Calculations on MgHg<sub>2</sub>Zn<sub>2</sub>Se<sub>5</sub> in C222<sub>1</sub> with DFT (PBEsol) yield a cell volume of 1027 Å³ and a number of formula units Z of 4.
With DFT (r2SCAN), we obtain for PdCu<sub>2</sub>Ag in Cmmm a unit cell volume (Z = 2) of 110.0 Å³.
Calculations on Os<sub>3</sub>Te<sub>8</sub> in R-3 with r2SCAN+rVV10 yield a unit cell volume (hexagonal axes) of 811.5 Å³ and a number of atoms in the cell of 33.
With DFT (r2SCAN), we obtain for K<sub>3</sub>SrGaSn<sub>3</sub> in Cc a volume of the conventional unit cell (32 atoms) of 1148 Å³.
Calculations on AuTe₂I in No. 51 with DFT (PBE) yield a cell volume V (Z = 2) of 259.6 Å³.
Calculations on V<sub>4</sub>GaGeC<sub>2</sub> in P-6m2 with DFT (r2SCAN) yield a unit cell volume of 94.00 Å³ and a number of formula units Z of 1.
Calculations on CaTe in P6<sub>3</sub>/mmc with DFT (r2SCAN) yield a volume of the conventional unit cell (Z = 2) of 131.3 Å³.
With PET-OMat-S (machine-learned potential), we obtain for CuMn<sub>4</sub>O<sub>8</sub> in R-3m a conventional cell volume (hexagonal axes) of 455.1 Å³ and a number of atoms in the cell of 39.
With DFT (PBEsol), we obtain for Ba<sub>2</sub>ScBiSn<sub>2</sub>O<sub>9</sub> in Cmmm a unit cell volume of 412.3 Å³ and a number of formula units Z of 2.
With DFT (PBE), we obtain for HfZrO<sub>4</sub> in P-4m2 a cell volume V (6 atoms) of 68.25 Å³.
Calculations on HfZrLi2 in P4mm with DFT (r2SCAN) yield a volume of the conventional unit cell of 86.40 Å³ and a number of formula units Z of 1.
With hybrid DFT (HSE06), we obtain for Ag2CdSnSeS3 in Pm (remark: doubtful: this method may have relaxed the cell to another structure than the given one) a volume of the conventional unit cell of 214.2 Å³ and a number of formula units Z of 1.
With DFT (PBEsol), we obtain for ScNbSi4 in F222 a cell volume V (Z = 4) of 361.1 Å³.
Calculations on Zn<sub>5</sub>S<sub>2</sub>Se<sub>3</sub> in Imm2 with Stillinger-Weber (force field) yield a unit-cell volume of 434.1 Å³ and a number of formula units Z of 2.
Calculations on TaWMo in Amm2 with PET-OMAD-S (machine-learned potential) yield a cell volume V of 193.5 Å³ and a number of atoms in the cell of 12.
With DFT (r2SCAN), we obtain for SrCdSn2O6 in R3 a unit cell volume (hexagonal axes, 30 atoms) of 414.3 Å³.
With DFT (r2SCAN), we obtain for Co4In3Sn in R-3m a unit cell volume (hexagonal axes, 24 atoms) of 360.2 Å³.
With SCAN+rVV10, we obtain for Mg<sub>2</sub>SeTe in I-42d a unit cell volume of 470.0 Å³ and a number of formula units Z of 4.
With SevenNet-l3i5 (machine-learned potential), we obtain for NiCu2 in Fm-3m a volume of the unit cell (12 atoms) of 165.0 Å³.
Calculations on Mn<sub>3</sub>Sn in Fm-3m with DFT (r2SCAN) (remark: not the ground state) yield a unit-cell volume of 261.4 Å³ and a number of formula units Z of 4.
Calculations on Zr5O3 in Imm2 with DFT (r2SCAN) yield a cell volume V (16 atoms) of 244.3 Å³.
Calculations on AlSb in P-421m with r2SCAN+rVV10 yield a unit cell volume of 367.4 Å³ and a number of atoms in the cell of 12.
With DFT (LDA), we obtain for ZrPtSi2 in Pmn21 a conventional cell volume (Z = 2) of 122.2 Å³.
Calculations on WSe<sub>3</sub> in P-42<sub>1</sub>m with SCAN yield a conventional cell volume of 612.0 Å³ and a number of formula units Z of 4.
Calculations on AuCOBr in Pmmn with rVV10 yield a unit cell volume of 194.5 Å³, a number of atoms in the cell of 8 and a volume per atom of 24.32 Å³.
Calculations on Au<sub>4</sub>ZnCdO<sub>8</sub> in F-43m with DFT (r2SCAN) yield a unit cell volume of 763.7 Å³ and a number of atoms in the cell of 56.
Calculations on LiNO₂ in No. 44 with r2SCAN+D4 yield a unit cell volume (Z = 2) of 79.60 Å³.
Calculations on CsRbIn2I4 in C2 with DFT (LDA) yield a cell volume of 696.8 Å³ and a number of formula units Z of 2.
With DFT (r2SCAN), we obtain for Nb<sub>5</sub>B<sub>6</sub> in Cmmm a cell volume (22 atoms) of 237.8 Å³.
With DFT (r2SCAN), we obtain for CaAg<sub>4</sub>P<sub>2</sub> in R-3m a unit cell volume (hexagonal axes, 21 atoms) of 395.0 Å³ and a volume per atom of 18.81 Å³.
Calculations on Ti<sub>3</sub>TaNb<sub>2</sub>Mn<sub>3</sub>Ru<sub>3</sub> in Cmm2 with DFT (PBEsol) yield a cell volume V of 337.0 Å³ and a number of atoms in the cell of 24.
Calculations on RbNaH2Cl4 in I422 with SevenNet-0 (machine-learned potential) yield a unit cell volume (16 atoms) of 377.5 Å³.